A F dopant on an O site in AgNb(PO₄)₂ (space group C2/m) (on the 4i (0.24, 0, 0.11) site) was studied in r²SCAN with HSE06 band edges (remark: further charges may be stable), where its luminescence band maximum for radiative capture of a hole by the defect with charge 0 equals 1.35 eV.